Computed values

formula  space group  method  total spin moment per formula unit [μB]
InAlBr₄  Pnna  r²SCAN  0.00
O1-LiTiS₂  -  GGA-PBE  0.00